- Os3H2C8O8S2 [C2/c]: r2SCAN+rVV10 energy above hull (E_hull) 188 meV/atom, energy of cohesion 5.92 eV per atom, ρ 4.08 g/cm3, formation enthalpy with spin-orbit coupling -0.645 eV per atom
- cubic O7 Sc2 Ti2 [Fd-3m]: DFT (r2SCAN) ρ 4.20 g/cm3, energy of cohesion 6.88 eV per atom
- chalcopyrite CuBTe2, carriers: holes: PBEsol, with the gap widened to HSE06's ion-clamped dielectric constant (E_g increased to the HSE06 value) 10.6, static permittivity ε_s (HSE06-corrected band gap) 10.9
- tetragonal SrCuO2, bromine at the oxygen position (BrO), 1 in every 16 substituted: DFT (r2SCAN) a-axis length 3.997 Å, unit-cell edge length c 3.482 Å, average of the 2 shortest interatomic distances from the doping site 2.228 Å, per-atom volume change ΔV/V_0 5.702 %
- rhombohedral Cu1 Pt2 Sr4 [R-3m]: DFT (r2SCAN) ρ × λ (worst axis) 24.0 ×10⁻¹⁶ Ω m²
- trigonal Cs2 I6 Na1 V1 [P-3m1], neutral sodium interstitial (Na_i), 30 atoms/cell: hybrid DFT (HSE06) total spin moment m_s of the cell 7 μB, largest atomic spin magnetic moment 2.776 μB
- orthorhombic Sc3 Se2 Si1 [Immm]: DFT (r2SCAN) net spin moment 0.00 μB per atom
- 3R-NbS2 [R3m]: DFT (LDA) DOS within ~0.4 eV of E_F 0.726 states/eV per atom